Computed values

ScZrTi2Ni2 in Pmc21 was studied in r²SCAN, where its average volume per atom equals 17 Å³ per atom.